PBEsol+DMFT predicts that Co3Pd (space group Immm) has an electronic heat capacity coefficient γ of 146.24 mJ/(mol K²).
r2SCAN, harmonic predicts that Ti3BeB5 (space group R32) has a ratio of the lowest phonon gap's upper edge to its lower (1 if there is no gap) by r2SCAN of 1.15, a zero-point energy by r2SCAN of 98.9 meV per atom and a vibrational entropy at 298 K by r2SCAN of 90.0 J/(mol K).
r2SCAN+rVV10 gives Y7C2Bi3 (space group Cmmm) an energy above hull of 47 meV/atom, a cohesive energy of 5.21 eV/atom, a states at Fermi level of 0.57 per eV per atom, an unenhanced Sommerfeld coefficient of 16.1 mJ/(mol K²), a density of 7.15 g/cm³ and a formation energy with spin-orbit coupling of -0.727 eV/atom.
DFT-r2SCAN predicts that NiAl3 with Sb on 2 of 24 Al sites (remark: it fails the test of stability) has a volume change on forming from the elements of -4.45 %, a heat of formation of -0.349 eV/atom and an energy above competing phases of 0.093 eV/atom.
DFT-r2SCAN gives Ba3CaPt2O9 (space group C2/c) an energy above hull of 3 meV/atom, a cohesive energy of 5.04 eV/atom, a states at Fermi level of 0.44 per eV per atom, an unenhanced Sommerfeld coefficient of 15.8 mJ/(mol K²), a density of 7.30 g/cm³ and a formation energy with spin-orbit coupling of -2.060 eV/atom.
PBEsol+DMFT gives FeCoGe4 (space group Cmmm) an electronic heat capacity coefficient γ of 12.390 mJ/(mol K²).
PBEsol+DMFT predicts that LaFe2Si (space group C2/m) has an electronic heat capacity coefficient γ of 72.56 mJ/(mol K²).
DFT-r2SCAN predicts that Cu9Ga2Ge (space group P4/mmm) has an energy above hull of 22 meV/atom, a cohesive energy of 3.77 eV/atom, a states at Fermi level of 0.28 per eV per atom, an unenhanced Sommerfeld coefficient of 8.0 mJ/(mol K²) and a density of 8.88 g/cm³.